Calculated properties

1. monoclinic Ni6Ga5 (space group C2/m): r2SCAN meta-GGA energy above hull 6 meV/atom, cohesive energy 4.21 eV/atom, states at Fermi level 0.45 per eV per atom, unenhanced Sommerfeld coefficient 11.7 mJ/(mol K²), density 8.65 g/cm³
2. cubic KIrCl6 (space group F-43m): r²SCAN+rVV10 energy above hull 44 meV/atom, cohesive energy 3.07 eV/atom, states at Fermi level 0.63 per eV per atom, unenhanced Sommerfeld coefficient 11.92 mJ/(mol K²), density 3.40 g/cm³, formation energy with spin-orbit coupling -1.043 eV/atom
3. Ni5PdS8 (space group F-43m): r2SCAN meta-GGA energy above hull 32 meV/atom, cohesive energy 4.09 eV/atom, states at Fermi level 0.41 per eV per atom, unenhanced Sommerfeld coefficient 13.6 mJ/(mol K²), density 5.03 g/cm³
4. hexagonal Cu6ZnAl (space group P-6m2): r2SCAN meta-GGA energy above hull 1 meV/atom, cohesive energy 3.69 eV/atom, states at Fermi level 0.29 per eV per atom, unenhanced Sommerfeld coefficient 5.52 mJ/(mol K²), density 8.21 g/cm³